DFT results

Compound & Case & Functional & Remark & Electron Schottky barrier height [eV] & φ_B,p [eV] \\
\hline
B_Si substitutional impurity at the PdSi(001)∥Si(111) interface & 1.3×10¹⁴ atoms/cm² & r2SCAN meta-GGA & the Fermi level reaches a band edge; an idealized interface; this method failed its lab check & 0.75 & 0.03 \\